Simulation summary

Calculations on Nb5GaSb2 (space group I4/mcm) with r2SCAN yield a unit cell volume of 584.3 Å³ and a number of formula units Z of 4.
Calculations on β-cadmium diphosphide with revPBE+D3 yield a unit cell volume of 540.0 Å³ and a number of formula units Z of 8.
Calculations on lithium metaarsenate (LiAsO3) (space group R3m) with rVV10 yield a cell volume (hexagonal axes) of 220.2 Å³ and a number of atoms in the cell of 15.
With r2SCAN, we obtain for Pt2AgAuGa4 (space group Pm) a cell volume of 133.9 Å³ and a number of formula units Z of 1.
Calculations on B2 YRh with r²SCAN+SOC yield a unit cell volume of 39.95 Å³ and a number of atoms in the cell of 2.
With r2SCAN, we obtain for Fe9NbTi2 (space group R-3m) a volume of the unit cell (hexagonal axes) of 474.1 Å³, a number of formula units Z of 3 and a volume per atom of 13.17 Å³.
With OFR2, we obtain for antimony sulfobromide (SbSBr) (space group Pnma) a unit cell volume (12 atoms) of 322.4 Å³.
Calculations on V3SbO10 (space group Pc) with r²SCAN+rVV10 yield a cell volume V of 360.6 Å³ and a number of formula units Z of 2.